Compound & Symmetry & System & Method & Remark & Result \\
\hline
YSc$_{3}$O$_{6}$ & No. 11 & holes & r2SCAN+SOC & - & maximum S²σ/τ at 300 K 6.2 ×10¹⁰ W/(m K² s); maximum S²σ/τ at 600 K 11 ×10¹⁰ W/(m K² s); maximum S²σ/τ at 900 K 14 ×10¹⁰ W/(m K² s) \\
CuCoZrS$_{4}$ & No. 74 & electron transport & r2SCAN+SOC & The undoped crystal's own electrons and holes change the coefficient by 10 μV/K or more up to 10¹⁸ per cm³ at 300 K, up to 10²⁰ at 600 K and up to 10²⁰ at 900 K, and the second set's often at heavier doping and lower temperature too. Those values hang on the gap, and on giving electrons and holes the same relaxation time. r2SCAN usually makes a gap too narrow & maximum S²σ/τ at 300 K for abs(S) ≥ 100 μV/K 15 ×10¹⁰ W/(m K² s) \\
Ca3Cu2Zn2As4 & P-3m1 & electrons & r2SCAN+SOC & The undoped crystal's own electrons and holes change the coefficient by 10 μV/K or more up to 10¹⁸ per cm³ at 300 K, up to 10¹⁹ at 600 K and up to 10²⁰ at 900 K, and the second set's often at heavier doping and lower temperature too. Those values, of which some even have their sign reversed, hang on the gap, and on giving electrons and holes the same relaxation time. r2SCAN usually makes a gap too narrow. HSE06 gives these bands a gap of 0.61 eV & maximum S²σ/τ at 300 K 13 ×10¹⁰ W/(m K² s); maximum S²σ/τ at 600 K 43 ×10¹⁰ W/(m K² s); maximum S²σ/τ at 900 K 77 ×10¹⁰ W/(m K² s) \\
kesterite AgCuZnSnSe$_{4}$ & - & holes & r2SCAN+SOC & The undoped crystal's own electrons and holes change the coefficient by 10 μV/K or more up to 10¹⁸ per cm³ at 300 K, up to 10¹⁹ at 600 K and up to 10²⁰ at 900 K, and the second set's often at heavier doping and lower temperature too. Those values, of which some even have their sign reversed, hang on the gap, and on giving electrons and holes the same relaxation time. r2SCAN usually makes a gap too narrow. HSE06 gives these bands a gap of 0.75 eV & maximum S²σ/τ at 300 K 13 ×10¹⁰ W/(m K² s); maximum S²σ/τ at 600 K 39 ×10¹⁰ W/(m K² s); maximum S²σ/τ at 900 K 61 ×10¹⁰ W/(m K² s) \\
HfZr$_{2}$N$_{4}$ & No. 63 & electron transport & HSE06+SOC & - & maximum S²σ/τ at 300 K 5.4 ×10¹⁰ W/(m K² s); maximum S²σ/τ at 600 K 13 ×10¹⁰ W/(m K² s); maximum S²σ/τ at 900 K 22 ×10¹⁰ W/(m K² s) \\
ordered Mg$_{0.5}$Hg$_{0.5}$Se & No. 160 & holes & HSE06+SOC & - & maximum S²σ/τ at 300 K for abs(S) ≥ 100 μV/K 5.9 ×10¹⁰ W/(m K² s) \\
ZnAu$_{2}$(CN)$_{8}$·8H$_{2}$O & No. 2 & holes & HSE06+SOC & The holes are so heavy that they may hop rather than move in bands, which the calculation assumes & maximum S²σ/τ at 300 K 1.5 ×10¹⁰ W/(m K² s); maximum S²σ/τ at 600 K 0.91 ×10¹⁰ W/(m K² s); maximum S²σ/τ at 900 K 0.67 ×10¹⁰ W/(m K² s) \\
Mg$_{2}$CdZn$_{2}$Te$_{5}$ & No. 119 & holes & HSE06+SOC & - & maximum S²σ/τ at 300 K 5.1 ×10¹⁰ W/(m K² s); maximum S²σ/τ at 600 K 13 ×10¹⁰ W/(m K² s); maximum S²σ/τ at 900 K 22 ×10¹⁰ W/(m K² s) \\